Calculated properties

We ran r²SCAN on the (01-15) face of Y2Mn3Ge [R-3m, rhombohedral] and found that its work function is 3.33 eV.